First-principles data

Calculations on CsHgInF6 [Imma] with r²SCAN yield an E above hull of 27 meV/atom, a cohesive energy of 3.45 eV atom⁻¹, a D_calc of 5.36 g/cm³ and a formation energy per atom including spin-orbit coupling of -2.465 eV atom⁻¹.
Calculations on V2CrPt9 [P4/mmm] with r²SCAN yield a G of 110 GPa, a Young's modulus of elasticity of 288 GPa, a Poisson's ratio ν of 0.31, a D_calc of 17.9 g/cm³, a bulk modulus of 250 GPa and a universal anisotropy index A^U of 0.24.
With r2SCAN+rVV10, we obtain for a neutral vacancy on the Zn sublattice (VZn) in MgZnSe2 [R3m] (Zn-rich growth conditions) a change in total magnetic moment of 0.0 μ_B.
With r²SCAN, we obtain for the ScIn(AsO4)2(1 0 1) surface [I-4m2] (top layer In, then 2 O, from the bulk band edges) a surface ionisation energy of 7.25 eV.
With r²SCAN, we obtain for a neutral Al vacancy (13-fold site) in TiCo2Al5 [I4/mmm] (32-atom cell, from the pure elements) a defect formation enthalpy ΔHf of 3.19 eV.
Calculations on Sn2TaSe6 [C2/m] with r2SCAN+rVV10 yield a N(EF) of 0.19 per eV per atom.
With HSE, we obtain for the (001) surface of Zn2GaPN4 [I-4] (ending in half a plane of N over ZnP, from the bulk band edges) a surface ionisation energy of 8.21 eV.
With r²SCAN, we obtain for La2C2F [C2/c] a calculated E_gap of 0.00 eV.